DFT results

formula, space group, system, theory, remark, phonon-limited resistivity at 300 K [μΩ cm], lab value
Zr4RhSi, I422, -, PBEsol, -, 97.4, -
PtPdAl2, Fm-3m, -, r2SCAN, -, 10.4, -
Ta3W2Ti, P4/mmm, -, r2SCAN, -, 29.4, -
WP4, C2/c, -, PBEsol, doubtful, 31.9, -
Ta3Nb2CN4, P3m1, -, r2SCAN, -, 25.2, -
Pd6ScO8, Fm-3m, -, r2SCAN, -, 73.0, -
Y2PdPt3Al2, P3m1, -, r2SCAN, -, 19.0, -
TiP-type HfAs, -, -, r2SCAN, -, 37.0, -
fcc gold, -, uniaxial strain ε = +3% along [001], PBEsol, -, 2.5, "unstrained Au (fcc, Fm-3m): resistivity 2.2 μΩ cm (293 K)"
W2N, P63/mmc, -, r2SCAN, -, 22.0, "W2N (β, Fm-3m): resistivity 71 μΩ cm (298 K)"
NiAs-type platinum monobismuthide, -, -, PBEsol+SOC, -, 15.0, -
CuGaAl, F-43m, -, PBEsol, -, 4.7, -
ZrTi2Ni9, R-3m, -, r2SCAN, -, 22.0, -
α-zirconium, -, -, r2SCAN, -, 41.8, resistivity 42.4 μΩ cm (295 K)
Y2TeSe, P4mm, -, r2SCAN, -, 71.6, -
MnNiSi, Pnma, -, PBEsol, -, 27.0, -